Computed values

According to AM05, stannite-type Cu$_2$HgSiTe$_4$ has a computed gap between filled and empty levels of 0.033 eV.

According to SCAN, a neutral Ti-on-Nb antisite in SrTi2Nb2O6 (P4/mmm) (44-atom cell) has a computed gap between filled and empty levels of 0.000 eV.

At the DFT-HSE06 level, InGa$_7$As$_3$Sb$_5$ (No. 6) shows a computed gap between filled and empty levels of 0.149 eV.

At the DFT-HSE06 level, gold substituting for nickel (Au$_\text{Ni}$) in wolframite-type nickel(II) molybdate (No. 13) (1 in 4) (remark: not the ground state) shows a computed gap between filled and empty levels of 0.789 eV, a net spin moment of the cell of 7 μB and a largest spin moment on one atom of 1.742 μB.

At the DFT-PBEsol level, a neutral germanium monovacancy (V$_\text{Ge}$) (site 4 of 5) in Ge$_5$S$_2$SeTe$_2$ (No. 1) (50-atom cell) shows a computed gap between filled and empty levels of 0.000 eV.

At the B3LYP level, N substituting for O in TeOF2 (Pca21) (25% N) shows a computed gap between filled and empty levels of 2.170 eV, a net spin moment of the cell of 1 μB and a largest spin moment on one atom of 0.616 μB.

At the DFT (LDA) level, neutral antisite cobalt on the yttrium sublattice (Co$_\text{Y}$) in YCoF$_5$ (No. 15) (28-atom cell) shows a computed gap between filled and empty levels of 0.000 eV.

According to DFT-HSE06, Ta substituting for Ti in Sr2HfTiO6 (C2/m) (1 in 4) has a computed gap between filled and empty levels of 0.000 eV.

According to DFT (LDA), a neutral Ga-on-As antisite (site 2 of 4) in In3Ga2PAs4 (Cm) (30-atom cell) has a computed gap between filled and empty levels of 0.000 eV.

According to DFT-PBEsol, phosphorus substituting for sulfur (P$_\text{S}$) (site 3 of 3) in La$_3$NiAlS$_7$ (No. 173) (1 in 28) (remark: not the ground state) has a computed gap between filled and empty levels of 0.000 eV.

At the DFT-r2SCAN level, tellurium substituting for mercury (Te$_\text{Hg}$) in zincblende mercuric selenide (1 in 27) shows a computed gap between filled and empty levels of 0.000 eV.

At the DFT (LDA) level, Bi$_2$Sb$_2$SeTe$_5$ (No. 12) shows a computed gap between filled and empty levels of 0.161 eV.

At the DFT-r2SCAN level, V substituting for Zr in Ba2ZrPdO6 (Fm-3m) (1 in 4) shows a computed gap between filled and empty levels of 0.000 eV.

At the RS-DDH level, cadmium substituting for indium (Cd$_\text{In}$) in InGa$_2$N$_3$ (No. 31) (1 in 4) shows a computed gap between filled and empty levels of 0.000 eV.